Computed values

ScMoO4 [P-1, triclinic] by r2SCAN meta-GGA => unit cell volume 137.5 Å³, number of atoms in the cell 12
Hf6CoSi3 [Immm, orthorhombic] by r2SCAN meta-GGA => volume of the unit cell (Z = 4) 713.2 Å³
Ti2PdSb3 [P-4m2, tetragonal] by r2SCAN meta-GGA => cell volume V (6 atoms) 121.9 Å³
HoPd2Pb [P63/mmc, hexagonal] by r2SCAN meta-GGA => conventional cell volume 165.3 Å³, number of formula units Z 2
NbWS3Se [P3m1] by PBE+D3(BJ) => volume of the unit cell (6 atoms) 111.3 Å³
CdBeS2 [Pna21, orthorhombic] by r2SCAN+rVV10 => volume of the unit cell (16 atoms) 302.7 Å³
LiAgTe [F-43m, cubic] by PBE+D3(BJ) => conventional cell volume (12 atoms) 275.6 Å³
Nd2O2(CN2) [P-3m1, trigonal] by r2SCAN+rVV10 => volume of the conventional unit cell 109.1 Å³, number of formula units Z 1
SbGaB2N4 [Amm2, orthorhombic] by MACE-MPA-0 (machine-learned potential) (remark: doubtful: it relaxed to a cell whose proportions differ from the given one's by over 8%) => unit cell volume (16 atoms) 152.5 Å³
CH6Br3HgP [P1, triclinic] by r2SCAN+rVV10 => volume of the unit cell 839.5 Å³, number of atoms in the cell 48
Co3Al2B2 [Cmmm, orthorhombic] by r2SCAN meta-GGA => unit cell volume 135.2 Å³, number of formula units Z 2, volume per atom 9.660 Å³
Cd3Hg2ZnSe6 [P3m1] by DFT-LDA => unit cell volume 322.4 Å³, number of atoms in the cell 12, volume per atom 26.87 Å³
Bi5Si3 [Pm-3m, cubic] by r2SCAN meta-GGA => unit cell volume 222.6 Å³, number of atoms in the cell 8
ordered Na0.5Li0.5Si [C2/c, monoclinic] by GGA-PBE => conventional cell volume (16 atoms) 416.1 Å³
KNi2Te2 [I4/mmm] by r2SCAN meta-GGA => unit cell volume 239.1 Å³, number of formula units Z 2
Ag2ZnSiTe4 [I-42m] by GGA-PBEsol => unit cell volume 465.5 Å³, number of formula units Z 2
KLuTe2 [P63/mmc, hexagonal] by HSE06 hybrid DFT => volume of the conventional unit cell 278.4 Å³, number of formula units Z 2
Ca4AuSnN2 [Amm2, orthorhombic] by GGA-PBEsol => cell volume V (Z = 2) 325.6 Å³
SiO2 [C2/m, monoclinic] by BKS (force field) => unit-cell volume (24 atoms) 209.6 Å³
AuSe [C2/m, monoclinic] by BLYP (remark: it relaxed far from the starting structure) => cell volume 540.6 Å³, number of atoms in the cell 8
Nb3Pd2 [I4/mmm] by GGA-PBEsol => conventional cell volume 161.2 Å³, number of atoms in the cell 10, volume per atom 16.12 Å³
CsLiCl2 [P4/nmm] by r2SCAN0 => cell volume V 226.8 Å³, number of atoms in the cell 8
SrAl2 [I41/amd, tetragonal] by r2SCAN meta-GGA => volume of the unit cell (Z = 4) 330.2 Å³
TiCoCu2 [Fmmm] by GGA-PBEsol => conventional cell volume 188.4 Å³, number of formula units Z 4
RuPtGaAl [F-43m, cubic] by r2SCAN meta-GGA => unit cell volume (16 atoms) 220.0 Å³
TiSiC2 [P3m1, trigonal] by r2SCAN meta-GGA => cell volume (Z = 1) 46.67 Å³
BaZrGe2 [Pmn21, orthorhombic] by GGA-PBEsol => volume of the unit cell 193.1 Å³, number of atoms in the cell 8
Ba2Ni9B6 [R-3c, rhombohedral] by r2SCAN meta-GGA => unit cell volume (hexagonal axes, 102 atoms) 1237 Å³, volume per atom 12.13 Å³
antiperovskite Ca3PbO by DFT-LDA => volume of the unit cell (5 atoms) 106.3 Å³
Cd5SeTe4 [I4/mmm, tetragonal] by GGA-PBE => volume of the conventional unit cell 564.4 Å³, number of formula units Z 2
YRuSi [P4/nmm, tetragonal] by r2SCAN meta-GGA => unit cell volume 115.1 Å³, number of atoms in the cell 6
Ca3SiH2 [Cmcm, orthorhombic] by r2SCAN+rVV10 => volume of the unit cell (24 atoms) 481.2 Å³